Task: estimate the vdW-DF-cx result for CdHAsTeO₆ in P2₁.
Answer: unit cell volume 261.0 Å³ and number of formula units Z 2

Task: estimate the r2SCAN+rVV10 result for hcp cadmium in P6₃/mmc.
Answer: conventional cell volume (2 atoms) 42.40 Å³